We ran r2SCAN+SOC on UCoSb (F$\bar{4}$3m, no. 216) (remark: another spin order may be lower) and found that its net magnetic moment is 1.88 μB/formula unit. We ran r2SCANh on Cs2CrO4 (Pnma) and found that its net magnetic moment is 0.00 μB/formula unit.